Simulation summary

monoclinic SeOCl2 in P2_1/m, no. 11
functional: HSE06+D3
unit cell volume (8 atoms): 216.5 Å³

tetragonal ZrGeTe in P4/nmm, no. 129
functional: SevenNet-0 (machine-learned potential)
unit cell volume (6 atoms): 134.9 Å³
volume per atom: 22.49 Å³

paraguanajuatite (Bi2Se3)
functional: PET-OMAD-S+D3(BJ) (machine-learned potential)
cell volume (hexagonal axes, Z = 3): 398.5 Å³

orthorhombic Mo2SSe3 in Pmm2, no. 25
functional: r²SCAN+D3(BJ)
cell volume V: 238.3 Å³
number of formula units Z: 2

hexagonal NbMoS4 in P-6m2, no. 187
functional: PBE+D3(BJ)
unit cell volume (Z = 1): 107.9 Å³

hexagonal BN in P6_3mc, no. 186
functional: r²SCAN+D4
cell volume V (8 atoms): 46.80 Å³
volume per atom: 5.850 Å³

trigonal NiAs2O6 in P-31m, no. 162
functional: MACE-MPA-0 (machine-learned potential)
unit cell volume: 92.39 Å³
number of formula units Z: 1
volume per atom: 10.27 Å³

trigonal TiZr3SSe7 in P3m1, no. 156
functional: PBE+D3(BJ)
unit cell volume: 275.9 Å³
number of atoms in the cell: 12